Calculated properties

PBEsol predicts that rhombohedral Cu3ISn2N (R3m) has a unit-cell volume (hexagonal axes, 21 atoms) of 400.8 Å³.